DFT results

| formula | space group | functional | result |
|---|---|---|---|
| SrRh$_2$GeP | I4mm | DFT (r2SCAN) | field gradient Vzz (Sr) -3.17 ×10²¹ V/m²; field gradient's asymmetry (Sr) 0.00; quadrupole coupling size (Sr) 23.4 MHz; highest NQR line (Sr) 3.90 MHz; field gradient Vzz (Rh) -0.90 ×10²¹ V/m²; field gradient's asymmetry (Rh) 0.71 |
| Ag$_5$AsO$_6$ | C2/m | DFT (r2SCAN) | field gradient Vzz (As) -2.94 ×10²¹ V/m²; field gradient's asymmetry (As) 0.20; quadrupole coupling size (As) 22.1 MHz; highest NQR line (As) 11.1 MHz |
| Ba(H2PO2)2 | Ccce | r2SCAN+rVV10 | field gradient Vzz (Ba) 7.36 ×10²¹ V/m²; field gradient's asymmetry (Ba) 0.11; quadrupole coupling size (Ba) 42.0 MHz; highest NQR line (Ba) 21.0 MHz; field gradient Vzz (H) 1.67 ×10²¹ V/m²; field gradient's asymmetry (H) 0.02 |
| Rb$_2$TlBiBr$_6$ | P2$_1$/c | r2SCAN+rVV10 | field gradient Vzz (Rb) -1.82 ×10²¹ V/m²; field gradient's asymmetry (Rb) 0.61; quadrupole coupling size (Rb) 5.89 MHz; highest NQR line (Rb) 3.12 MHz; field gradient Vzz (Tl) 3.85 ×10²¹ V/m²; field gradient's asymmetry (Tl) 0.45 |
| Y$_3$PtAl$_3$Si$_2$ | P$\bar{6}$2m | DFT (r2SCAN) | field gradient Vzz (Y) -1.31 ×10²¹ V/m²; field gradient's asymmetry (Y) 0.95; field gradient Vzz (Al) -1.71 ×10²¹ V/m²; field gradient's asymmetry (Al) 0.26; quadrupole coupling size (Al) 6.08 MHz; highest NQR line (Al) 1.80 MHz |
| Sr4CrMoO8 | C2/m | r2SCAN+U | field gradient Vzz (Cr) 1.86 ×10²¹ V/m²; field gradient's asymmetry (Cr) 0.74; quadrupole coupling size (Cr) 6.73 MHz; highest NQR line (Cr) 3.66 MHz; field gradient Vzz (Mo) 5.24 ×10²¹ V/m²; field gradient's asymmetry (Mo) 0.70 |
| Pb2LaAgS4 | Cmcm | r2SCAN+rVV10 | field gradient Vzz (Ag) -4.54 ×10²¹ V/m²; field gradient's asymmetry (Ag) 0.65; field gradient Vzz (Pb) -1.08 ×10²¹ V/m²; field gradient's asymmetry (Pb) 0.84; field gradient Vzz (La) -13.6 ×10²¹ V/m²; field gradient's asymmetry (La) 0.33 |
| NaScSi2O6 | C2/c | DFT (r2SCAN) | field gradient Vzz (Na) 1.38 ×10²¹ V/m²; field gradient's asymmetry (Na) 0.45; quadrupole coupling size (Na) 3.46 MHz; highest NQR line (Na) 1.79 MHz; field gradient Vzz (Sc) 1.03 ×10²¹ V/m²; field gradient's asymmetry (Sc) 0.33 |
| Na8Sb2Po | Immm | r2SCAN+rVV10 | field gradient Vzz (Sb) -5.13 ×10²¹ V/m²; field gradient's asymmetry (Sb) 0.37; quadrupole coupling size (Sb) 67.3 MHz; highest NQR line (Sb) 19.7 MHz; field gradient Vzz (Po) 16.4 ×10²¹ V/m²; field gradient's asymmetry (Po) 0.41 |
| Ba$_2$InGa$_2$Sb$_4$ | C2/m | r2SCAN+rVV10 | field gradient Vzz (Ba) -1.68 ×10²¹ V/m²; field gradient's asymmetry (Ba) 0.68; quadrupole coupling size (Ba) 9.58 MHz; highest NQR line (Ba) 5.15 MHz; field gradient Vzz (In) 3.58 ×10²¹ V/m²; field gradient's asymmetry (In) 0.10 |
| Fr$_4$HfSe$_4$ | I$\bar{4}$2m | r2SCAN+rVV10 | field gradient Vzz (Se) 0.38 ×10²¹ V/m²; field gradient's asymmetry (Se) 0.59 |
| Ni$_3$(PO$_4$)$_2$ | P$\bar{1}$ | r2SCAN+U | field gradient Vzz (P) -1.80 ×10²¹ V/m²; field gradient's asymmetry (P) 0.25 |